Simulation summary

alpha-Bi2Se3 | r2SCAN+rVV10 | share of Bi s in the valence edge: 10 %